Calculated properties

We ran DFT (r2SCAN) on glassy Zr0.64Pb0.36Ox (remark: a learned potential made the glass) and found that its static relative permittivity ε_r is 23.479.
We ran DFT (r2SCAN) on Ga2Pt5Sc [I4/mmm] and found that its magnetization M is 0.0 μB per atom.
When BC3Lu3 [Cmcm] is calculated with DFT (r2SCAN), the EFG tensor eigenvalue V_zz for B is -3.25 ×10²¹ V/m², the EFG asymmetry parameter η at the B site is 0.05, the B quadrupolar coupling constant C_Q (absolute value) is 3.19 MHz and the B NQR frequency ν_NQR (highest line) is 1.60 MHz.
We ran r²SCAN+rVV10 on In2Se3 [Cc] (at T = 600 K) and found that its phonon thermal conductivity along the a axis is 1.2 W/m-K, its lattice thermal conductivity along the b axis is 0.84 W/m-K and its lattice thermal conductivity along the c axis is 1.2 W/m-K.
We ran DFT-PBEsol on SnSi3 [P-4m2] and found that its single-crystal elastic constant C44 is 55.76 GPa, its isotropic Poisson ratio (VRH) is 0.247, its Vickers hardness (empirical model) is 6.941 GPa, its polycrystalline longitudinal sound velocity is 6.144 km/s, its shear sound speed (polycrystalline) is 3.560 km/s and its elastic Debye temperature θ_D is 412.2 K.
When Sr2AgZn4Sn3 [P-4m2] is calculated with DFT (r2SCAN), the EFG tensor eigenvalue V_zz for Sr is -2.24 ×10²¹ V/m², the EFG asymmetry parameter η at the Sr site is 0.88, the Sr quadrupolar coupling constant C_Q (absolute value) is 16.5 MHz, the Sr NQR frequency ν_NQR (highest line) is 2.57 MHz, the EFG tensor eigenvalue V_zz for Ag is -2.37 ×10²¹ V/m² and the EFG asymmetry parameter η at the Ag site is 0.00.
When La2SiBr2 [P-3m1] is calculated with r²SCAN+rVV10, the in-plane (ab) hole effective mass is 1.2 m_e and the hole eff. mass (c direction) is 33 m_e.
We ran r²SCAN+D3(BJ)-ATM on Ge2La2ScZr [Immm] (at 2 GPa) and found that its DOS within ~0.2 eV of E_F is 1.187 states/eV per atom.